Computed values

RbKNpO4 (space group I4mm, #107) / r2SCAN+U / Vzz(Rb): -2.45 ×10²¹ V/m² / EFG asymmetry (Rb): 0.00 / size of the Rb NMR quadrupolar coupling CQ: 7.92 MHz / Rb NQR frequency ν_NQR (highest line): 3.96 MHz / Vzz(K): -0.54 ×10²¹ V/m² / EFG asymmetry (K): 0.00
Cs2NpO2F4 (space group C2/m, #12) / r2SCAN+U / Vzz(Cs): -2.00 ×10²¹ V/m² / EFG asymmetry (Cs): 0.70 / size of the Cs NMR quadrupolar coupling CQ: 0.166 MHz / Cs NQR frequency ν_NQR (highest line): 0.034 MHz / Vzz(O): 3.18 ×10²¹ V/m² / EFG asymmetry (O): 0.02
CoV3S8 (space group P63mc, #186) / r2SCAN / Vzz(Co): 0.03 ×10²¹ V/m² / Vzz(V): -1.49 ×10²¹ V/m² / EFG asymmetry (V): 0.41 / size of the V NMR quadrupolar coupling CQ: 1.87 MHz / V NQR frequency ν_NQR (highest line): 0.394 MHz
MgFe6Ge4 (space group R-3m, #166) / r2SCAN / Vzz(Mg): -1.04 ×10²¹ V/m² / EFG asymmetry (Mg): 0.00 / size of the Mg NMR quadrupolar coupling CQ: 4.99 MHz / Mg NQR frequency ν_NQR (highest line): 1.50 MHz / Vzz(Fe): -5.72 ×10²¹ V/m² / EFG asymmetry (Fe): 0.29
CuInTiSe2S (space group Cmcm) / r2SCAN / Vzz(Se): 4.96 ×10²¹ V/m² / EFG asymmetry (Se): 0.25 / Vzz(S): -0.60 ×10²¹ V/m² / EFG asymmetry (S): 0.20 / size of the S NMR quadrupolar coupling CQ: 1.00 MHz / S NQR frequency ν_NQR (highest line): 0.504 MHz
C10H7ClO (space group Pna21, #33) / r2SCAN+rVV10 / Vzz(O): 14.4 ×10²¹ V/m² / EFG asymmetry (O): 0.75 / size of the O NMR quadrupolar coupling CQ: 8.89 MHz / O NQR frequency ν_NQR (highest line): 2.45 MHz / Vzz(Cl): 34.6 ×10²¹ V/m² / EFG asymmetry (Cl): 0.10
C16H11N2OP (space group P-1) / r2SCAN+rVV10 / Vzz(P): 2.63 ×10²¹ V/m² / EFG asymmetry (P): 0.76 / Vzz(O): 8.19 ×10²¹ V/m² / EFG asymmetry (O): 0.17 / size of the O NMR quadrupolar coupling CQ: 5.07 MHz / O NQR frequency ν_NQR (highest line): 1.51 MHz
RbNa2LiF4 (space group Cmcm) / r2SCAN / Vzz(Rb): 3.78 ×10²¹ V/m² / EFG asymmetry (Rb): 0.64 / size of the Rb NMR quadrupolar coupling CQ: 12.2 MHz / Rb NQR frequency ν_NQR (highest line): 6.50 MHz / Vzz(Na): 0.32 ×10²¹ V/m² / EFG asymmetry (Na): 0.13
K2PtI6 (space group P4/mnc, #128) / r2SCAN+rVV10 / Vzz(K): 0.94 ×10²¹ V/m² / EFG asymmetry (K): 0.19 / size of the K NMR quadrupolar coupling CQ: 1.37 MHz / K NQR frequency ν_NQR (highest line): 0.688 MHz
BaPdP2 (space group Amm2, #38) / r2SCAN+rVV10 / Vzz(Ba): -1.49 ×10²¹ V/m² / EFG asymmetry (Ba): 0.51 / size of the Ba NMR quadrupolar coupling CQ: 8.51 MHz / Ba NQR frequency ν_NQR (highest line): 4.43 MHz / Vzz(P): -4.77 ×10²¹ V/m² / EFG asymmetry (P): 0.64
YGaSn2 (space group I4/mmm, #139) / r2SCAN / Vzz(Sn): -10.8 ×10²¹ V/m² / EFG asymmetry (Sn): 0.00
Sr2NiAuN (space group P4/mmm, #123) / r2SCAN / Vzz(Sr): -12.3 ×10²¹ V/m² / EFG asymmetry (Sr): 0.38 / size of the Sr NMR quadrupolar coupling CQ: 90.4 MHz / Sr NQR frequency ν_NQR (highest line): 14.9 MHz / Vzz(Ni): -1.60 ×10²¹ V/m² / EFG asymmetry (Ni): 0.00
Mg4CdS5 (space group I-4m2, #119) / r2SCAN / Vzz(Cd): -2.36 ×10²¹ V/m² / EFG asymmetry (Cd): 0.00
BiRuO4 (space group P21/c) / r2SCAN / Vzz(Bi): -17.3 ×10²¹ V/m² / EFG asymmetry (Bi): 0.57 / size of the Bi NMR quadrupolar coupling CQ: 176 MHz / Bi NQR frequency ν_NQR (highest line): 28.6 MHz / Vzz(Ru): 3.99 ×10²¹ V/m² / EFG asymmetry (Ru): 0.81
VNiRh6 (space group I4/mmm, #139) / r2SCAN / Vzz(V): -0.62 ×10²¹ V/m² / EFG asymmetry (V): 0.00 / size of the V NMR quadrupolar coupling CQ: 0.784 MHz / V NQR frequency ν_NQR (highest line): 0.168 MHz / Vzz(Ni): -0.27 ×10²¹ V/m² / EFG asymmetry (Ni): 0.00
CuPtRhS4 (space group Imma, #74) / r2SCAN / Vzz(Cu): 0.175 ×10²¹ V/m² / EFG asymmetry (Cu): 0.96 / size of the Cu NMR quadrupolar coupling CQ: 0.929 MHz / Cu NQR frequency ν_NQR (highest line): 0.531 MHz / Vzz(Rh): -5.09 ×10²¹ V/m² / EFG asymmetry (Rh): 0.33